Simulation summary

Crystal & Symmetry & Theory & Remark & Result \\
\hline
Zr3BeB5 & Cmcm & DFT (r2SCAN) & - & exothermicity of the reaction with Mg(s) 0.00 eV per Mg atom; first-step mass gain due to Mg uptake 0.0 % \\
cubic perovskite ETO & - & DFT (r2SCAN) & the crystal is unstable & exothermicity of the reaction with Mg(s) 0.67 eV per Mg atom \\